Computed values

Sc5GeTe4 in I4/m, no. 87 / r2SCAN / ΔE_f -1.28 eV per atom
In4Se3S in R3m, no. 160 / r2SCAN+D3(BJ) / ΔE_f -0.69 eV per atom
corundum-type Mg4Ta2O9 in P-3c1 / revPBE / ΔE_f -2.67 eV per atom
sodium tetratitanate (Na2Ti4O9) in C2/m, no. 12 / r2SCAN+U / ΔE_f -3.04 eV per atom
Zr6GaAl in P-6m2, no. 187 / HSE06 (remark: doubtful: it includes the strain energy of another functional's geometry) / ΔE_f -0.31 eV per atom
Sr2Pt6BC in P4mm, 2 + 2 superlattice / r2SCAN / ΔE_f -0.49 eV per atom
MnCuAu2 in Pmmn, no. 59 / r2SCAN / ΔE_f -0.20 eV per atom
C6H12N6O8Pt in P21/c, no. 14 / r2SCAN+rVV10 / ΔE_f -0.67 eV per atom
Be2CdZnSe4 in P3m1, no. 156 / r2SCAN+D3(BJ)-ATM / ΔE_f -0.77 eV per atom
Ru2RhAl3 in Cmmm, no. 65 / PET-OMat-S (machine-learned potential) / ΔE_f -0.81 eV per atom
La2AgIn in P4/mmm / r2SCAN / ΔE_f -0.45 eV per atom
Ir4N in Pm-3m, no. 221 / revTPSS / ΔE_f 0.87 eV per atom